Computed values

r²SCAN predicts that CdMg₂Se₃ in Immm, no. 71 has a lowest zone-center optical phonon frequency (negative if imaginary) of 74.07 cm⁻¹, an ε_∞ (isotropic average) of 6.890 and an orientationally averaged refractive index in the long-wavelength limit of 2.625. r²SCAN+U predicts that Sr₂CrOsO₆ in R3̄, no. 148 (T = 600 K) has a heat-carrier mean free path (median) of 1.7 nm, a thermal-conductivity-weighted median phonon group velocity of 2.7 km/s and a τ_median of heat-conducting phonons of 0.84 ps. HSE06+BSE predicts that FrCdCl₃ in Pm3̄m, no. 221 (applied [110]–[001] shear of +1.5%) has a refractive index at 589 nm including excitonic effects of 2.022. When the interface of SrTiO3 with LaAlO3 is measured, the valence band offset is 0.35 eV (SrTiO3's edge is the higher, LaAlO3 film grown by molecular beam epitaxy on SrTiO3, core-level photoemission). a dielectric-dependent hybrid+SOC gives lanthanum aluminate/strontium titanate (substrate: LSAT(001)) a valence band lineup (LaAlO₃ measured from SrTiO₃) of -0.178 eV, a theoretical E_g(LaAlO₃) of 5.449 eV and a theoretical E_g(SrTiO₃) of 3.533 eV. r²SCAN gives Sc₂BiSb in P3m1, no. 156 (P3m1 ordering, 25% unlike pairs) an a-axis lattice constant of 4.214 Å, a lattice constant c of 13.85 Å, a theoretical density of 6.559 g/cc and a nearest-neighbor distance averaged over all atoms of 2.973 Å. HSE12s+SOC gives WPt₂Se₃Te₃ in Cm, no. 8 (4 GPa) a theoretical E_gap of 0.00 eV. r²SCAN gives Hf₂ZrZn₆ in P6/mmm, no. 191 a reflectivity for light of wavelength 450 nm of 42 %, a reflectivity for light of wavelength 550 nm of 46 %, a reflectivity for light of wavelength 633 nm of 49 % and a reflectivity for light of wavelength 650 nm of 49 %. r²SCAN+rVV10 gives La3PtSe2 in Immm an unscreened Drude plasma frequency ħω_p of 2.75 eV, a minimum unscreened plasma energy over polarizations of 2.24 eV, an energy of the lowest plasmon mode of 11.38 eV, a solar absorptance α_s (opaque) of 64 %, a daylight transmittance of a 10 nm film of 68 % and a bandwidth of hyperbolic dispersion of 0.00 eV. r²SCAN+rVV10 predicts that amorphous Hf₀.₆₁La₀.₃₁Zr₀.₀₈Ox (remark: a learned potential made the glass) has a mass per unit volume of 8.02 g/cc. r²SCAN gives Hf₃Ru₄Ga in R3̄m, no. 166 an ε_1 at 633 nm of 8.0 and an imaginary dielectric function ε_2(633 nm) of 18. r²SCAN predicts that LaYCo₂ in Amm2, no. 38 has a DOS within ~0.2 eV of E_F of 0.867 states/eV per atom and an average band velocity magnitude at E_F of 1.920 10⁵ m/s. r²SCAN predicts that TaPt₂Zn in P4/mmm, no. 123 has a shortest Pt–Zn bond length of 2.69 Å and a shortest Ta–Pt bond length of 2.81 Å. PBEsol predicts that CdTl₄P₄S in R3m, no. 160 has a single-crystal elastic constant C44 of 20.47 GPa, a Poisson's ratio (Voigt–Reuss–Hill average) of 0.310, a longitudinal wave velocity of the polycrystalline aggregate of 3.597 km/s, an aggregate shear-wave velocity V_S of 1.888 km/s and a θ_D^el of 210.2 K. r²SCAN gives Y₃Rh₉GeB₂ in P3̄m1, no. 164 an electric field gradient V_zz at Ge of -1.20 ×10²¹ V/m², a (V_xx − V_yy)/V_zz at the Ge site of 0.00, an unsigned quadrupole coupling constant (QCC) of Ge of 5.69 MHz, a highest pure quadrupole resonance frequency of germanium of 0.949 MHz and an electric field gradient V_zz at B of 0.00 ×10²¹ V/m². r²SCAN gives MgAu₃Sn in Pmmn, no. 59 a bandwidth of hyperbolic dispersion of 0.00 eV and a mean interband ε″ (800–2500 nm) of 64. r²SCAN+U+rVV10 gives KVAsI₆ in P312, no. 149 an E_hull of 42 meV atom⁻¹, a theoretical density of 4.38 g/cc and a formation enthalpy with spin-orbit coupling of -0.667 eV per atom.